DFT results

* Ag2CuAsSe4 [I-4]: HSE06+D3 unit cell volume 373.3 Å³, number of formula units Z 2
* CaSnMoO6 [P312]: PBEsol unit cell volume 119.5 Å³, number of formula units Z 1
* Li2TlAlSe2S2 [C2]: PBEsol volume of the unit cell 364.1 Å³, number of atoms in the cell 16
* MgTaO [Cm]: r2SCAN cell volume V 1922 Å³, number of atoms in the cell 156
* monoclinic KO3Cl [P21/m]: PET-MAD-S 1.6 (machine-learned potential) unit cell volume (10 atoms) 171.1 Å³
* HfTa2Nb2C5 [R3m]: r2SCAN conventional cell volume (hexagonal axes, 30 atoms) 342.4 Å³
* InAlSn [Pm]: r2SCAN volume of the unit cell 2040 Å³, number of atoms in the cell 78, volume per atom 26.15 Å³
* Si [P43212]: PBEsol unit cell volume (12 atoms) 213.8 Å³